{"formula": "Y3Ge7", "sg": "Cmmm", "case": "+3.6% biaxial strain in the (001) plane", "xc": "PBEsol", "density of states N(E) averaged over approximately EF ± 0.2 eV [states/eV per atom]": 0.410, "total energy per atom referenced to zero strain [meV atom⁻¹]": 20.08, "mean biaxial stress (tension positive) [GPa]": 4.149}
{"formula": "ZnBi₂O₆", "sg": "C2", "xc": "PBEsol", "density of states N(E) averaged over approximately EF ± 0.2 eV [states/eV per atom]": 0.198}